Computed values

The (0001) surface plane of rhombohedral Li2Sm2Zn15 [R-3m] was studied in DFT (r2SCAN), where its adsorption energy of intact N2 (r²SCAN) equals -0.43 eV.